First-principles data

Nb₅C₄N [C2/m, #12] by PBEsol with the coupling to phonons → Sommerfeld constant γ 17.62 mJ/(mol K²)
HfNb₆Mo₅ [P3m1, #156] by PBEsol with the coupling to phonons → Sommerfeld constant γ 36.15 mJ/(mol K²)
La₆In₂O [Fm-3m, #225] by PBEsol with the coupling to phonons → Sommerfeld constant γ 40.83 mJ/(mol K²)